First-principles data

Task: estimate the r²SCAN+rVV10 result for Al (111)/BaMg2Sb2 (0001), lattice match 3 (remark: this method failed a lab check: work of separation).
Answer: work of separation per unit area 0.831 J m-2

Task: estimate the r²SCAN+rVV10 result for RbTmS2 (0001)/CaF2 (111).
Answer: work of separation per unit area 0.166 J m-2, shortest nearest-neighbour distance across the interface 3.32 Å and interface dipole barrier -0.138 eV

Q: What does r2SCAN meta-GGA give for Ca2IrPt3Ge4 (space group P-4m2)?
A: The unscreened plasma frequency is 4.40 eV, the rms Fermi velocity ⟨v_F²⟩^(1/2) is 6.55 ×10⁵ m/s, the λ × ρ0 is 17.0 ×10⁻¹⁶ Ω m², the smallest principal plasma frequency is 2.32 eV, the highest plasma frequency ωp in any direction is 5.14 eV and the resistivity–mean free path product along the best axis is 12.4 ×10⁻¹⁶ Ω m².

Q: What does HSE06 hybrid DFT give for B8CrW (space group Pmmm, orthorhombic)?
A: The density of states N(E) averaged over approximately EF ± 0.4 eV is 0.084 states/eV per atom, the highest zone-center phonon frequency of the computed cell is 1009 cm-1 and the excess enthalpy over a mechanical mixture of Pnnm CrB4 and Pnnm WB4 is 28.72 meV atom⁻¹.

Task: estimate the r²SCAN+rVV10 result for P63/m Nb3Te4(10-10) on R-3m Bi2Te3(0001).
Answer: shortest nearest-neighbour distance across the interface 2.93 Å

Task: estimate the r2SCAN meta-GGA result for Li3Au4Al (space group I4/mmm).
Answer: real relative permittivity (n² − k²) at 633 nm -22 and ε2 at 633 nm 17

Q: What does r2SCAN meta-GGA give for a (010)-oriented surface of CuMg4Y (space group Cmmm, orthorhombic) (top layer 2 Mg, then 3 Mg)?
A: The shift of the outer Mg atoms toward the vacuum, relative to the slab midplane is -0.07 Å.

Q: What does DFT-LDA give for Ba4GaO8Ta (space group Cmmm, orthorhombic) (remark: doubtful)?
A: The harmonic mean of the directional hole effective masses is 1.323 m_e.

Q: What does r2SCAN meta-GGA give for HfK2Se4Sn (space group P2/m, monoclinic) ([100]–[010] shear strain: +2.25%)?
A: The ⟨dNN⟩ is 2.871 Å, the shortest Hf nearest-neighbour distance is 2.667 Å and the largest Hf–ligand distance in the first coordination shell is 2.760 Å.

Q: What does HSE06+BSE give for NNbO2Sr (space group P4mm, tetragonal) (lattice parameters set to BaNbNO2 values)?
A: The binding energy of the lowest zero-momentum exciton is 0.400 eV and the n_BSE(589 nm) is 2.297.

Q: What does MS2 give for Co3NiSi4 (space group R3, rhombohedral)?
A: The computed energy gap is 0.0 eV.

Q: What does r2SCAN meta-GGA give for B6O13Zn4 (space group I-43m, cubic)?
A: The ν of the strongest IR band is 906 cm-1, the intensity of the strongest IR band is 12356 km/mol, the total integrated IR intensity is 19635 km/mol and the frequency of the highest polar LO mode is 1180 cm-1.

Task: estimate the a dielectric-dependent hybrid+SOC result for KTaO3/BaSnO3 on NdScO3(001).
Answer: band offset VBM(KTaO3) − VBM(BaSnO3) 0.368 eV, computed band gap of KTaO3 3.717 eV and computed band gap of BaSnO3 3.632 eV

Q: What does HSE06 hybrid DFT give for a (100)-oriented surface of Ca2HfO4 (space group Pbam, orthorhombic) (film thickness 14.2 Å)?
A: The ⟨dNN⟩ is 2.133 Å, the geometric slab thickness excluding atomic radii is 13.65 Å and the smallest interatomic separation is 1.954 Å.

Task: estimate the r²SCAN+rVV10 with HSE06 band edges result for a vacant cadmium site (Va_{Cd}) in Cd3SSe2 (space group Cc, monoclinic) (Wyckoff position 4a (0.02, 0.42, 0.01)).
Answer: zero-phonon transition energy for electron capture by the q = -1 defect 0.65 eV, lattice relaxation energy for electron capture by the -1 charge state 0.41 eV, mean energy of the phonons coupled to electron capture by a center of charge -1 14 meV, lower limit on the Huang–Rhys factor for electron capture by a center of charge -1 29.1 and classical activation energy for non-radiative electron capture by a centre of charge -1 0.04 eV

Q: What does r2SCAN meta-GGA give for skutterudite LaOs4Sb12?
A: The density of states at the Fermi level with spin-orbit coupling is 0.59 per eV per atom.

Task: estimate the r²SCAN+rVV10 result for a (40-1)-oriented surface of SbSe6Te2 (space group C2/m, monoclinic) (top layer Se, then Te, Se, Se and Sb).
Answer: work function Φ 5.2 eV

Q: What does r2SCAN meta-GGA give for Hf2PtAu (space group P21/m)?
A: The elastic modulus c46 is -2.3 GPa.

Q: What does r2SCAN meta-GGA give for a (10-11)-oriented surface of N3ScY2 (space group P-3m1, trigonal) (top layer a half-occupied layer of Sc, then N)?
A: The direction-averaged surface stress (tensile positive) is 0.1 N/m.

Task: estimate the HSE06 hybrid DFT result for As2BaO8Sr2 (space group R-3m, rhombohedral).
Answer: computed energy gap 6.1 eV

Task: estimate the r2SCAN meta-GGA result for Ba5Ca (space group P4/mmm, tetragonal).
Answer: mean atomic volume 63 Å^3/atom

Q: What does r2SCAN meta-GGA give for BaGa2Y (space group P4/mmm, tetragonal)?
A: The real relative permittivity (n² − k²) at 633 nm is -2.5 and the ε2 at 633 nm is 25.

Task: estimate the HSE06 hybrid DFT result for C14H26CdN2O14S2 (space group P-1, triclinic).
Answer: computed energy gap 3.4 eV

Q: What does r²SCAN+rVV10 give for Ba5OSe4 (space group I4, tetragonal)?
A: The modulus of elasticity in shear is 22.5 GPa, the elastic modulus is 56.7 GPa, the ν is 0.26, the theoretical density is 5.09 g/cm3, the inverse volume compressibility is 39.1 GPa and the A^U is 0.73.